silicon containing 4×10¹³ aluminum atoms/cm³ and strained by +0.33% was studied in effective-mass theory with HSE06 parameters and dopant level, where its dopant ionization energy equals 43.7 meV and its root mean square (RMS) radius equals 2.50 nm.

Si with 1×10¹⁵ cm⁻³ B at +0.5% strain was studied in VASP (PBEsol), where its dopant ionization energy equals 33.9 meV, its root mean square (RMS) radius equals 3.08 nm and its T_freeze-out equals 67.3 K.